Calculated properties

When YCo (space group Cmcm, No. 63) is calculated with PBEsol+DMFT, the largest long-lived d-shell local moment in the paramagnetic state is 0.254 Bohr magnetons, the max. instantaneous d moment is 1.459 Bohr magnetons and the quasiparticle mass renormalization is 1.415. We ran r2SCAN+rVV10 on the P3_121 BaZnO2(0001)/Pn-3m Cu2O(111) interface and found that its ideal work of separation (W_sep) is 1.66 J m-2, its minimum distance across the interface d_min is 1.83 Å and its interface dipole potential is -0.989 eV. When ZnO(000-1) with a TiP overlayer is calculated with r²SCAN, the energy per unit interface area is -0.96 J m-2. When LiZrCu4 (space group F-43m, No. 216) is calculated with mBEEF, the density of electronic states g(E) within roughly 0.2 eV on either side of the Fermi level is 0.546 states/eV per atom. When a (112)-oriented CaIr2ZnSi surface (space group P4/nmm, No. 129) (terminated by Si over Ir) is calculated with r²SCAN, the E_vac − EF is 4.29 eV. When SrInO6I (space group P312, No. 149) (at the lattice parameters of RaInO6I) is calculated with PET-MAD-S 1.6 (machine-learned potential), the min. optical phonon freq. at Γ (imag. as negative) is 90.72 cm⁻¹. We ran r2SCAN+U on RbLiNpO3 (space group Cmcm, No. 63) and found that its nearest-neighbour Li–O distance is 1.90 Å, its nearest-neighbour Np–O distance is 2.26 Å and its nearest-neighbour Rb–O distance is 3.03 Å. We ran r2SCAN+rVV10 on LiPbGdSe3 (space group C2/m, No. 12) and found that its mean atomic volume is 25.3 Å^3/atom. When Zr2N2Se (space group P6_3/mmc, No. 194) is calculated with r²SCAN, the hull distance is 0.0 meV/atom, the cohesive energy (E_coh) is 6.59 eV per atom and the mass density is 6.27 g/cm^3. We ran r2SCAN with HSE06 band edges on Co(Cu) in CaCu2S2 (space group P-3m1, No. 164) (in the growth regime where the defect forms most readily) (remark: further charges may be stable) and found that its formation energy with the Fermi level at midgap is 0.86 eV. We ran r²SCAN on YRu4As12 (space group Im-3, No. 204) and found that its yttrium 4d density of states at the Fermi energy per eV per yttrium atom is 0.12, its ruthenium 4d density of states at the Fermi energy per eV per ruthenium atom is 0.41, its arsenic 4s density of states at the Fermi energy per eV per arsenic atom is 0.011 and its arsenic 4p density of states at the Fermi energy per eV per arsenic atom is 0.37. When clinopyroxene zinc metasilicate (space group C2/c, No. 15) (T/K = 600) is calculated with r²SCAN, the a-axis lattice thermal conductivity is 1.6 W/(m·K), the LTC along the b-axis is 1.4 W/(m·K) and the κL along c is 3.4 W/(m·K). When LaY2Pt4 (space group Immm, No. 71) is calculated with r²SCAN, the small-sphere absorption in water over the 400–700 nm range is 11 μm²/μm³ and the small-sphere absorption in water over the 700–1350 nm range is 7.9 μm²/μm³. We ran r2SCAN+D3(BJ) on YHf2TaO8 (space group I-4m2, No. 119) and found that its mean atomic volume is 13.4 Å^3/atom. When a (001)-oriented Fe2Pt2Pd5 surface (space group C2/m, No. 12) (7.8 Å slab) is calculated with HISS (remark: doubtful), the E_vac − EF is 4.22 eV. We ran r²SCAN on ScRuPdAl (space group Pmmm, No. 47) and found that its interband contribution to ε2 at 0.5 eV is 52, its interband contribution to ε2 at 0.75 eV is 42, its interband contribution to ε2 at 1 eV is 31, its interband contribution to ε2 at 1.25 eV is 26, its interband contribution to ε2 at 1.5 eV is 27 and its interband contribution to ε2 at 2 eV is 21. We ran r2SCAN+DMFT at 600 K with a fixed double counting on Mg2MnCu3Sb2As (space group Imm2) (double counting: fixed, bands: r2scan, kelvin: 600) (remark: sensitive to the assumed scattering) and found that its S²σ (paramagnetic, DMFT, T = 600 K) is 13.5 μW/(cm K²). When V(Dy) in double perovskite Sr2DyNbO6 is calculated with r2SCAN with HSE06 band edges, the number of unpaired spins in the +3 charge state (4f electrons not counted) is 0.00, the number of unpaired spins in the +2 charge state (4f electrons not counted) is 1, the number of unpaired spins in the +1 charge state (4f electrons not counted) is 0.00 and the number of unpaired spins in the -3 charge state (4f electrons not counted) is 0.00. We ran r²SCAN on Ba3Cu4Al2 (space group C2/m, No. 12) and found that its energy width ΔE of the hyperbolic window is 0.00 eV and its ⟨ε2^inter⟩ (800–2500 nm) is 33. When Cu3NbSeS3 (space group R3m) (at 300 K) is calculated with r²SCAN, the κph is 4.7 W/(m·K), the κL (isotopically pure) is 4.8 W/(m·K), the lattice thermal conductivity at a grain size of 100 nm is 2.6 W/(m·K), the phonon thermal diffusivity is 2.6 mm²/s, the volumetric heat capacity at constant volume is 1.79 MJ/(m³ K) and the mode-heat-capacity-weighted average anharmonic linewidth as a percentage of frequency is 2.3. When C14H17N5OS2Zn (space group P-1, No. 2) is calculated with r2SCAN+rVV10, the EFG tensor eigenvalue Vzz for Zn is 3.25 ×10²¹ V/m², the EFG asymmetry parameter η at the Zn site is 0.93, the magnitude of CQ(Zn) is 9.58 MHz, the max. NQR freq. (Zn) is 2.56 MHz, the EFG tensor eigenvalue Vzz for O is -19.1 ×10²¹ V/m² and the EFG asymmetry parameter η at the O site is 0.84. We ran r2SCAN+U on ZrMoO4 (space group C2/m, No. 12) and found that its hull distance is 67 meV/atom and its mass density is 5.66 g/cm^3. When C12H13F3N2O4 (space group P2_1, No. 4) is calculated with r2SCAN+rVV10, the hull distance is 276 meV/atom, the cohesive energy (E_coh) is 4.80 eV per atom and the mass density is 1.64 g/cm^3. When Ti0.6Al0.4O1.8/Si is calculated with dielectric-dependent PBE0 (remark: a learned potential made the glass; this method failed its lab check), the theoretical Eg of the dielectric is 5.346 eV.